Computed values

1. Na₃InSb₂ [Ibam, No. 72]: r2SCAN+rVV10 unit cell volume (Z = 4) 705.8 Å³
2. Na3Au [Fm-3m]: r2SCAN volume of the unit cell 380.3 Å³, number of atoms in the cell 16
3. GdBi₂O₄Br [P4/mmm, No. 123]: r2SCAN volume of the unit cell 141.6 Å³, number of atoms in the cell 8
4. BeZn₃S₂Se₂ [R3m, No. 160]: PET-MAD-S 1.6+D3(BJ) (machine-learned potential) unit-cell volume (hexagonal axes) 466.0 Å³, number of atoms in the cell 24, volume per atom 19.42 Å³
5. Ta₂Ga₃Al [C2/m, No. 12]: r2SCAN unit cell volume 409.0 Å³, number of formula units Z 4
6. Ga3AlBP5 [Imm2]: r2SCAN unit cell volume (20 atoms) 369.1 Å³, volume per atom 18.46 Å³
7. Ta2ZrN3 [P-62c]: r2SCAN unit cell volume 143.7 Å³, number of atoms in the cell 12
8. Na₂CuN [C2/c, No. 15]: HSE06 unit cell volume (16 atoms) 243.4 Å³
9. Cr₂SiSe₅ [P2₁/m, No. 11]: r2SCAN+rVV10 unit cell volume (16 atoms) 358.6 Å³
10. Y4InGaO [Cmcm]: r2SCAN unit cell volume (28 atoms) 678.7 Å³
11. Co₃PtSi₄ [R3, No. 146]: PBEsol volume of the conventional unit cell (hexagonal axes) 277.2 Å³, number of atoms in the cell 24
12. Al₃GaN₄ [P-43m, No. 215]: SevenNet-l3i5+D3(BJ) (machine-learned potential) cell volume V 85.36 Å³, number of formula units Z 1
13. CoCu [R-3m, No. 166]: PBEsol conventional cell volume (hexagonal axes, Z = 3) 65.75 Å³
14. LaAuSn [P63mc]: PET-MAD-S 1.6 (machine-learned potential) unit cell volume 159.6 Å³, number of formula units Z 2, volume per atom 26.60 Å³
15. K₂Sb₂SSe₃ [P1, No. 1]: HSE06 volume of the unit cell (8 atoms) 267.4 Å³
16. Cs₂InO₂ [Ibam, No. 72]: r2SCAN+rVV10 unit cell volume (Z = 4) 507.0 Å³, volume per atom 25.35 Å³